| crystal | space group | method | result |
|---|---|---|---|
| orthorhombic Ga4PAs3 | Amm2, no. 38 | PET-OMAD-S (machine-learned potential) | unit cell volume 352.4 Å³; number of atoms in the cell 16 |
| Mo3Rh | Pm-3n | OFR2 | unit cell volume (Z = 2) 120.4 Å³ |
| trigonal Li7Pb2 | P-3m1, no. 164 | r2SCAN meta-GGA | unit cell volume (9 atoms) 166.1 Å³ |
| monoclinic BiSbSeTe2 | Cm, no. 8 | DFT (PBEsol) | unit cell volume 612.7 Å³; number of atoms in the cell 20 |
| rhombohedral SrScZr2N4 | R-3m, no. 166 | r2SCAN meta-GGA | unit cell volume (hexagonal axes) 313.2 Å³; number of atoms in the cell 24; volume per atom 13.05 Å³ |
| orthorhombic AgCuHgGeTe4 | Ama2, no. 40 | DFT (PBEsol) | unit cell volume 957.5 Å³; number of atoms in the cell 32 |
| tetragonal Mg2ScAl | P4/mmm, no. 123 | DFT-LDA | unit cell volume (4 atoms) 78.45 Å³ |
| Zn2Si | Fm-3m | LAK | unit cell volume (12 atoms) 207.1 Å³ |